* BaPd2SnP (P4/nmm, tetragonal): r²SCAN calculated energy gap 0.00 eV